First-principles data

Compound & Symmetry & Functional & Result \\
\hline
PbGeO3 & Pm-3m & GGA-PBE & unit-cell volume 59.04 Å³; number of formula units Z 1 \\
Zn2AlAsO6 & P-31m & r²SCAN+rVV10 & unit-cell volume 107.6 Å³; number of formula units Z 1; volume per atom 10.76 Å³ \\
MgO$_{4}$Zn$_{3}$ & P$\bar{4}$3m & PBE+D3(BJ) & unit-cell volume 96.37 Å³; number of formula units Z 1 \\
AsHf$_{2}$NiP & P6$_{3}$/mmc & r²SCAN & unit-cell volume 162.4 Å³; number of atoms in the cell 10; volume per atom 16.24 Å³ \\